{"compound": "Na2 O6 Pa1 Pt1", "space_group": "R-3", "method": "r2SCAN meta-GGA", "energy above the convex hull [meV/atom]": 87, "atomisation energy per atom [eV per atom]": 5.22, "D(EF) [per eV per atom]": 0.51, "bare linear specific-heat coefficient γb [mJ/(mol K²)]": 12.1, "volumetric mass density [g/cm³]": 7.26, "formation enthalpy with spin-orbit coupling [eV per atom]": -2.133}
{"compound": "Al6 Cu1 Ni5", "space_group": "Cmmm", "method": "r2SCAN meta-GGA", "energy above the convex hull [meV/atom]": 6, "atomisation energy per atom [eV per atom]": 4.67, "D(EF) [per eV per atom]": 0.33, "bare linear specific-heat coefficient γb [mJ/(mol K²)]": 9.4, "volumetric mass density [g/cm³]": 6.03}
{"compound": "Ag3 Al1 Y4", "space_group": "Pmm2", "method": "r2SCAN meta-GGA", "energy above the convex hull [meV/atom]": 42, "atomisation energy per atom [eV per atom]": 3.91, "D(EF) [per eV per atom]": 0.85, "bare linear specific-heat coefficient γb [mJ/(mol K²)]": 15.92, "volumetric mass density [g/cm³]": 5.93}
{"compound": "Ba2PdCmO6", "space_group": "Fm-3m", "method": "r2SCAN meta-GGA", "energy above the convex hull [meV/atom]": 9, "atomisation energy per atom [eV per atom]": 5.25, "D(EF) [per eV per atom]": 0.27, "bare linear specific-heat coefficient γb [×10⁻⁴ k_B/K per atom]": 0.77, "volumetric mass density [g/cm³]": 8.17, "total moment μ_tot [μB per formula unit]": 6}
{"compound": "Ca3 Ni1 Si2", "space_group": "Pnma", "method": "r2SCAN meta-GGA", "energy above the convex hull [meV/atom]": 92, "atomisation energy per atom [eV per atom]": 3.85, "D(EF) [per eV per atom]": 0.63, "bare linear specific-heat coefficient γb [mJ/(mol K²)]": 8.94, "volumetric mass density [g/cm³]": 2.74}
{"compound": "Al1 Sr1", "space_group": "R-3m", "method": "r²SCAN+rVV10", "energy above the convex hull [meV/atom]": 32, "atomisation energy per atom [eV per atom]": 3.07, "D(EF) [per eV per atom]": 0.40, "bare linear specific-heat coefficient γb [mJ/(mol K²)]": 1.90, "volumetric mass density [g/cm³]": 2.59, "observed": "Al1 Sr1 (phase not stated): density = 2.782 g/cm³ (X-ray density)"}
{"compound": "Cu1 Pd14 W1", "space_group": "P4/mmm", "method": "r2SCAN meta-GGA", "energy above the convex hull [meV/atom]": 17, "atomisation energy per atom [eV per atom]": 4.39, "D(EF) [per eV per atom]": 0.84, "bare linear specific-heat coefficient γb [mJ/(mol K²)]": 31.5, "volumetric mass density [g/cm³]": 12.24, "formation enthalpy with spin-orbit coupling [eV per atom]": -0.057}
{"compound": "Zr2Ti4C3As3", "space_group": "C2/c", "method": "r2SCAN meta-GGA", "energy above the convex hull [meV/atom]": 97, "atomisation energy per atom [eV per atom]": 6.15, "D(EF) [per eV per atom]": 0.70, "bare linear specific-heat coefficient γb [mJ/(mol K²)]": 19.8, "volumetric mass density [g/cm³]": 6.12}
{"compound": "Nb12 Pt3 Rh1", "space_group": "Pmmm", "method": "r2SCAN meta-GGA", "energy above the convex hull [meV/atom]": 0.0, "atomisation energy per atom [eV per atom]": 6.65, "D(EF) [per eV per atom]": 1.10, "bare linear specific-heat coefficient γb [mJ/(mol K²)]": 41.6, "volumetric mass density [g/cm³]": 10.86, "formation enthalpy with spin-orbit coupling [eV per atom]": -0.431}
{"compound": "C3 Cr1 Sc2", "space_group": "Pbam", "method": "r2SCAN meta-GGA", "energy above the convex hull [meV/atom]": 13, "atomisation energy per atom [eV per atom]": 6.21, "D(EF) [per eV per atom]": 0.34, "bare linear specific-heat coefficient γb [mJ/(mol K²)]": 4.74, "volumetric mass density [g/cm³]": 4.42}
{"compound": "Rh1 Sc1 Y2", "space_group": "Imm2", "method": "r2SCAN meta-GGA", "energy above the convex hull [meV/atom]": 81, "atomisation energy per atom [eV per atom]": 4.89, "D(EF) [per eV per atom]": 0.95, "bare linear specific-heat coefficient γb [mJ/(mol K²)]": 8.96, "volumetric mass density [g/cm³]": 5.53}
{"compound": "Mg1 Pt4", "space_group": "Imma", "method": "r2SCAN meta-GGA", "energy above the convex hull [meV/atom]": 66, "atomisation energy per atom [eV per atom]": 5.33, "D(EF) [per eV per atom]": 0.62, "bare linear specific-heat coefficient γb [mJ/(mol K²)]": 7.35, "volumetric mass density [g/cm³]": 17.16, "formation enthalpy with spin-orbit coupling [eV per atom]": -0.421}
{"compound": "Y3Co2Pd", "space_group": "P4/mmm", "method": "r2SCAN meta-GGA", "energy above the convex hull [meV/atom]": 7, "atomisation energy per atom [eV per atom]": 4.70, "D(EF) [per eV per atom]": 0.39, "bare linear specific-heat coefficient γb [mJ/(mol K²)]": 5.58, "volumetric mass density [g/cm³]": 6.75}
{"compound": "Cl6 Ir1 Sr1", "space_group": "C2/m", "method": "r²SCAN+rVV10", "energy above the convex hull [meV/atom]": 70, "atomisation energy per atom [eV per atom]": 3.63, "D(EF) [per eV per atom]": 0.15, "bare linear specific-heat coefficient γb [mJ/(mol K²)]": 2.72, "volumetric mass density [g/cm³]": 4.13, "formation enthalpy with spin-orbit coupling [eV per atom]": -1.471}
{"compound": "Ti3AlC", "space_group": "Pm-3m", "method": "r2SCAN meta-GGA", "energy above the convex hull [meV/atom]": 0.0, "atomisation energy per atom [eV per atom]": 5.72, "D(EF) [per eV per atom]": 0.53, "bare linear specific-heat coefficient γb [mJ/(mol K²)]": 6.20, "volumetric mass density [g/cm³]": 4.19}
{"compound": "Au2 Ba2 In1", "space_group": "C2/c", "method": "r2SCAN meta-GGA", "energy above the convex hull [meV/atom]": 28, "atomisation energy per atom [eV per atom]": 3.39, "D(EF) [per eV per atom]": 0.62, "bare linear specific-heat coefficient γb [mJ/(mol K²)]": 7.30, "volumetric mass density [g/cm³]": 8.49, "formation enthalpy with spin-orbit coupling [eV per atom]": -0.728}
{"compound": "Bi4 Hf1", "space_group": "P4/mcc", "method": "r²SCAN+rVV10", "energy above the convex hull [meV/atom]": 118, "atomisation energy per atom [eV per atom]": 3.38, "D(EF) [per eV per atom]": 0.70, "bare linear specific-heat coefficient γb [mJ/(mol K²)]": 8.25, "volumetric mass density [g/cm³]": 11.12, "formation enthalpy with spin-orbit coupling [eV per atom]": -0.025}
{"compound": "Al1 Mn1 Ru1 Ta1", "space_group": "F-43m", "method": "r2SCAN meta-GGA", "energy above the convex hull [meV/atom]": 94, "atomisation energy per atom [eV per atom]": 5.71, "D(EF) [per eV per atom]": 0.50, "bare linear specific-heat coefficient γb [mJ/(mol K²)]": 4.72, "volumetric mass density [g/cm³]": 10.75, "formation enthalpy with spin-orbit coupling [eV per atom]": -0.447}
{"compound": "Ni2 Si1 Y2", "space_group": "Immm", "method": "r2SCAN meta-GGA", "energy above the convex hull [meV/atom]": 9, "atomisation energy per atom [eV per atom]": 5.09, "D(EF) [per eV per atom]": 0.69, "bare linear specific-heat coefficient γb [mJ/(mol K²)]": 8.15, "volumetric mass density [g/cm³]": 6.04}
{"compound": "Nb6 Pd1 Ta5", "space_group": "Immm", "method": "r2SCAN meta-GGA", "energy above the convex hull [meV/atom]": 37, "atomisation energy per atom [eV per atom]": 6.92, "D(EF) [per eV per atom]": 0.97, "bare linear specific-heat coefficient γb [mJ/(mol K²)]": 27.4, "volumetric mass density [g/cm³]": 12.24, "formation enthalpy with spin-orbit coupling [eV per atom]": -0.048}
{"compound": "Pr1 Pt1 Sn1", "space_group": "P-62m", "method": "r2SCAN meta-GGA", "remark": "4f levels left out", "energy above the convex hull [meV/atom]": 0.0, "D(EF) [per eV per atom]": 0.29, "bare linear specific-heat coefficient γb [mJ/(mol K²)]": 2.04, "volumetric mass density [g/cm³]": 10.77, "formation enthalpy with spin-orbit coupling [eV per atom]": -1.102}
{"compound": "Co1 Ir2 Ni3", "space_group": "Fddd", "method": "r2SCAN meta-GGA", "energy above the convex hull [meV/atom]": 43, "atomisation energy per atom [eV per atom]": 5.47, "D(EF) [per eV per atom]": 0.94, "bare linear specific-heat coefficient γb [mJ/(mol K²)]": 13.26, "volumetric mass density [g/cm³]": 14.28, "formation enthalpy with spin-orbit coupling [eV per atom]": 0.012}
{"compound": "HfTi2Ni2Pd2As4", "space_group": "Pm", "method": "r2SCAN meta-GGA", "energy above the convex hull [meV/atom]": 44, "atomisation energy per atom [eV per atom]": 4.81, "D(EF) [per eV per atom]": 0.16, "bare linear specific-heat coefficient γb [mJ/(mol K²)]": 4.2, "volumetric mass density [g/cm³]": 8.44, "formation enthalpy with spin-orbit coupling [eV per atom]": -0.747}
{"compound": "Ag1 Au6 Zn4", "space_group": "I-42m", "method": "r2SCAN meta-GGA", "energy above the convex hull [meV/atom]": 93, "atomisation energy per atom [eV per atom]": 2.76, "D(EF) [per eV per atom]": 0.24, "bare linear specific-heat coefficient γb [mJ/(mol K²)]": 6.3, "volumetric mass density [g/cm³]": 13.45, "formation enthalpy with spin-orbit coupling [eV per atom]": -0.097}